SevenNet-l3i5 (machine-learned potential) gives Ba2CoZnN (space group P4/mmm) a volume of the unit cell (Z = 1) of 124.6 Å³ and a volume per atom of 24.91 Å³.

r²SCAN predicts that Ga<sub>2</sub>SiS (space group R3m) has a volume of the unit cell (hexagonal axes) of 262.2 Å³, a number of formula units Z of 3 and a volume per atom of 21.85 Å³.

GGA-PBE predicts that Tl3AsO3 (space group R3m) has a volume of the unit cell (hexagonal axes, Z = 3) of 482.2 Å³.

BEEF-vdW gives Ba<sub>4</sub>PtLi intermetallic (space group C2/m) a volume of the unit cell of 616.2 Å³ and a number of formula units Z of 2.

r²SCAN gives trirutile Cr<sub>2</sub>TeO<sub>6</sub> a volume of the unit cell (Z = 2) of 187.5 Å³.

GGA-PBE gives InBSCl<sub>4</sub> (space group F-43m) a volume of the unit cell of 744.4 Å³ and a number of formula units Z of 4.

PBE+U gives potassium chromium manganese oxide (KCrMnO<sub>4</sub>) (space group Pnma) a volume of the unit cell (Z = 4) of 337.1 Å³ and a volume per atom of 12.04 Å³.

GGA-PBE gives cerium chromium nitride (Ce<sub>2</sub>CrN<sub>3</sub>) (space group Immm) a volume of the unit cell (12 atoms) of 163.6 Å³.